Calculated properties

TiPt$_3$Li$_2$ (Cmmm, No. 65)
functional: HISS+SOC
volume of the unit cell (Z = 2): 162.7 Å³

AgInTeSe (I2$_1$2$_1$2$_1$, No. 24)
functional: MN15
conventional cell volume: 486.0 Å³
number of atoms in the cell: 16

AgAtCl2 (C2/m)
functional: r2SCAN+rVV10
volume of the conventional unit cell: 224.1 Å³
number of atoms in the cell: 8

Mn$_2$O(PO$_4$) (P-1, No. 2)
functional: r2SCAN+U
volume of the unit cell (16 atoms): 189.6 Å³
volume per atom: 11.85 Å³